| crystal | symmetry | functional | volume-normalised absorption cross-section of a small spherical particle in water over 400–700 nm [μm²/μm³] | volume-normalised absorption cross-section of a small spherical particle in water over 700–1350 nm [μm²/μm³] |
|---|---|---|---|---|
| Zr2Nb2Au | I4/mmm | r²SCAN | 14 | 4.3 |